Calculated properties

Calculations on hexagonal Hf₃Nb₂Ga₃B (#193) with r²SCAN yield a volume of the conventional unit cell (Z = 2) of 300.2 Å³.